DFT results

| compound | space group | system | theory | volume [Å³/atom] |
|---|---|---|---|---|
| FeTl4Cl6 | #9 | - | r²SCAN+U+rVV10 | 28.3 |
| Ni5TlAs | P4/mmm | - | PET-OMat-S (machine-learned potential) | 13.5 |
| ScMgRhZn | F-43m | - | r2SCAN | 16.5 |
| RuCoP2 | #11 | - | PET-OMat-S (machine-learned potential) | 12.7 |
| Al3CuPd2 | #164 | - | TM | 13.7 |
| Y3Sc3AsS5 | Cm | - | r2SCAN | 20.0 |
| GaAg7 | #47 | - | GFN1-xTB (tight binding) | 18.7 |
| SnPt6Ba2Sb | #12 | - | r2SCAN | 24.1 |
| Sn3BaS4 | #65 | - | PBEsol | 25.8 |
| IrNiSr2O6 | #14 | - | r²SCAN+U | 12.2 |
| AlRe2V2W | #44 | 1 + 1 superlattice | HSE06 | 14.6 |
| Co2Rh2Pt | C2/m | - | r2SCAN | 13.2 |